Computed values

At the r2SCAN meta-GGA level, cubic SrZr3O4F6 in Fm-3m, No. 225 shows an EFG tensor eigenvalue Vzz for Sr of 0.00 ×10²¹ V/m², an EFG tensor eigenvalue Vzz for Zr of 4.99 ×10²¹ V/m², a η of the EFG at Zr of 0.00, a magnitude of CQ(Zr) of 21.3 MHz, a highest NQR transition frequency for Zr of 6.38 MHz and an EFG tensor eigenvalue Vzz for O of -0.24 ×10²¹ V/m². According to r2SCAN+rVV10, monoclinic HfTeS4 in P2/m, No. 10 has an EFG tensor eigenvalue Vzz for Hf of -3.54 ×10²¹ V/m², a η of the EFG at Hf of 0.96, a magnitude of CQ(Hf) of 288 MHz, a highest NQR transition frequency for Hf of 55.6 MHz, an EFG tensor eigenvalue Vzz for Te of 6.01 ×10²¹ V/m² and a η of the EFG at Te of 0.35. At the r2SCAN meta-GGA level, tetragonal CmFeAsO in P4/nmm, No. 129 shows an EFG tensor eigenvalue Vzz for Fe of -2.26 ×10²¹ V/m², a η of the EFG at Fe of 0.83, an EFG tensor eigenvalue Vzz for As of -2.88 ×10²¹ V/m², a η of the EFG at As of 0.26, a magnitude of CQ(As) of 21.7 MHz and a highest NQR transition frequency for As of 10.9 MHz. At the r2SCAN+rVV10 level, monoclinic Sr2GaBiP (strontium gallium bismuth phosphide) in P21/m, No. 11 shows an EFG tensor eigenvalue Vzz for Ga of -7.39 ×10²¹ V/m², a η of the EFG at Ga of 0.09, a magnitude of CQ(Ga) of 30.6 MHz, a highest NQR transition frequency for Ga of 15.3 MHz, an EFG tensor eigenvalue Vzz for Bi of -40.0 ×10²¹ V/m² and a η of the EFG at Bi of 0.57. At the r2SCAN meta-GGA level, trigonal K2Cr2HAsO10 in P32, No. 145 shows an EFG tensor eigenvalue Vzz for H of 2.21 ×10²¹ V/m², a η of the EFG at H of 0.18, a magnitude of CQ(H) of 0.153 MHz, a highest NQR transition frequency for H of 0.121 MHz, an EFG tensor eigenvalue Vzz for As of -10.8 ×10²¹ V/m² and a η of the EFG at As of 0.13. At the r2SCAN meta-GGA level, monoclinic MgZrS3 (magnesium zirconium sulfide) in P21/m, No. 11 shows an EFG tensor eigenvalue Vzz for Mg of -0.33 ×10²¹ V/m², a η of the EFG at Mg of 0.69, a magnitude of CQ(Mg) of 1.57 MHz, a highest NQR transition frequency for Mg of 0.438 MHz, an EFG tensor eigenvalue Vzz for Zr of -2.82 ×10²¹ V/m² and a η of the EFG at Zr of 0.16. According to r2SCAN+rVV10, tetragonal La8SiSb5 in I-4, No. 82 has an EFG tensor eigenvalue Vzz for Si of 1.84 ×10²¹ V/m² and a η of the EFG at Si of 0.00. According to r2SCAN meta-GGA, tetragonal intermetallic ZrTi2V in P4/mmm, No. 123 has an EFG tensor eigenvalue Vzz for Zr of -5.74 ×10²¹ V/m², a η of the EFG at Zr of 0.00, a magnitude of CQ(Zr) of 24.4 MHz, a highest NQR transition frequency for Zr of 7.33 MHz, an EFG tensor eigenvalue Vzz for Ti of 1.25 ×10²¹ V/m² and a η of the EFG at Ti of 0.00. At the r2SCAN meta-GGA level, rhombohedral ZnAlF6 (zinc aluminum fluoride) in R-3, No. 148 shows an EFG tensor eigenvalue Vzz for Zn of -0.09 ×10²¹ V/m², a η of the EFG at Zn of 0.00, a magnitude of CQ(Zn) of 0.275 MHz, a highest NQR transition frequency for Zn of 0.082 MHz, an EFG tensor eigenvalue Vzz for Al of -0.05 ×10²¹ V/m² and a η of the EFG at Al of 0.00. At the r2SCAN+rVV10 level, C10H8ClMnN3O2 in P-1 shows an EFG tensor eigenvalue Vzz for Mn of 2.64 ×10²¹ V/m², a η of the EFG at Mn of 0.41, a magnitude of CQ(Mn) of 21.0 MHz, a highest NQR transition frequency for Mn of 6.12 MHz, an EFG tensor eigenvalue Vzz for Cl of -4.94 ×10²¹ V/m² and a η of the EFG at Cl of 0.23. According to r2SCAN+rVV10, orthorhombic Y9C4OI8 in Pmmn, No. 59 has an EFG tensor eigenvalue Vzz for O of -1.26 ×10²¹ V/m², a η of the EFG at O of 0.31, a magnitude of CQ(O) of 0.777 MHz and a highest NQR transition frequency for O of 0.229 MHz. According to r2SCAN meta-GGA, monoclinic Ca2Tc3O8 (calcium technetium oxide) in C2/m, No. 12 has an EFG tensor eigenvalue Vzz for Ca of -3.58 ×10²¹ V/m², a η of the EFG at Ca of 0.55, a magnitude of CQ(Ca) of 3.53 MHz and a highest NQR transition frequency for Ca of 0.732 MHz.